First-principles data

Q: What does r2SCAN give for RhPdZnGe in P4mm, tetragonal?
A: The cell volume per atom is 14.1 Å^3/atom.

Q: What does PBEsol give for ThTe2 in Pnma, orthorhombic?
A: The cell volume per atom is 30.3 Å^3/atom.

Task: estimate the r2SCAN result for PtLi8 in I4/mmm, tetragonal.
Answer: cell volume per atom 16.9 Å^3/atom

Q: What does PBEsol give for MgBe5S2Te4 in P3m1, trigonal (uniaxial strain ε = -1.5% along [0001])?
A: The cell volume per atom is 20.7 Å^3/atom.

Task: estimate the rVV10 result for Ge2H8N2 in P21/c, monoclinic.
Answer: cell volume per atom 10.7 Å^3/atom

Q: What does r2SCAN give for KCdSbBrCl5 in P1?
A: The cell volume per atom is 31.7 Å^3/atom.

Task: estimate the r2SCAN result for YMgCu2Ge2 in P-3m1, trigonal.
Answer: cell volume per atom 17.1 Å^3/atom

Q: What does r2SCAN give for KCuZnF6 in Imma, orthorhombic?
A: The cell volume per atom is 14.4 Å^3/atom.